Computed values

At the HSE06 level, RbFeMo$_2$O$_8$ [P$\bar{3}$m1] shows a magnetic moment per formula unit of 0.00 μB.

At the r2SCAN level, Nb3Ni2Si3 [Cmcm] shows a magnetic moment per formula unit of 0.00 μB.

At the r2SCAN+rVV10 level, Ge$_3$S$_5$ [C222$_1$] shows a magnetic moment per formula unit of 0.00 μB.

According to r2SCAN+rVV10, Mn$_2$Pt$_5$Ge [Pbam] has a magnetic moment per formula unit of 0.00 μB.

According to PBE, hexagonal Ir2ReLi [P-6m2, no. 187] has a magnetic moment per formula unit of 0.00 μB.

At the r2SCAN level, Mo3AlGe3Si2 [P1] shows a magnetic moment per formula unit of 0.00 μB.

According to r2SCAN, NaScF$_4$ [P3] has a magnetic moment per formula unit of 0.00 μB.

At the r2SCAN+D4 level, Si2O [P63/mmc] shows a magnetic moment per formula unit of 0.00 μB.

According to r2SCAN, TiAl8C7 [R-3m] has a magnetic moment per formula unit of 0.00 μB.

At the HSE06 level, MgHfO$_3$ [R$\bar{3}$] shows a magnetic moment per formula unit of 0.00 μB.

At the r2SCAN+rVV10 level, Y$_4$BiSe$_3$ [Pm$\bar{3}$m] shows a magnetic moment per formula unit of 0.00 μB.

At the r2SCAN+D4 level, Ge$_2$Te [R3m] shows a magnetic moment per formula unit of 0.00 μB.

At the r2SCAN level, BaGeTeS [Pmn2$_1$] shows a magnetic moment per formula unit of 0.00 μB.

At the r2SCAN level, Ag$_5$ScF$_8$ [C2] shows a magnetic moment per formula unit of 0.00 μB.

According to PBE+U, Ba$_3$NiSb$_2$O$_9$ [P6$_3$mc] (remark: in its own antiferromagnetic order) has a magnetic moment per formula unit of 0.00 μB.

At the r2SCAN level, Rb$_2$Ga$_2$O(BO$_3$)$_2$ [P2$_1$/c] shows a magnetic moment per formula unit of 0.00 μB.

According to r2SCAN, EuSi2F [R-3m] (remark: the magnetic order is undecided) has a magnetic moment per formula unit of 6.99 μB.

At the r2SCAN level, SrNiO2 [Cmcm] (remark: other calculations of this phase find no net moment) shows a magnetic moment per formula unit of 2.0 μB.

According to r2SCAN+rVV10, K$_8$H$_3$O [R$\bar{3}$m] has a magnetic moment per formula unit of 0.46 μB.

According to r2SCAN+rVV10, MgCoSb$_6$ [Pmmm] has a magnetic moment per formula unit of 0.00 μB.

At the r2SCAN level, Sr$_2$CuGa$_3$ [Fmmm] shows a magnetic moment per formula unit of 0.00 μB.

At the r2SCAN+rVV10 level, Y$_2$ScNi$_2$Bi$_5$ [R$\bar{3}$m] shows a magnetic moment per formula unit of 0.00 μB.

At the r2SCAN0 level, Heusler Rh2MnSn [Fm-3m] shows a magnetic moment per formula unit of 5.14 μB.

According to r2SCAN, SrLaNiRuO$_6$ [Pc] has a magnetic moment per formula unit of 0.00 μB.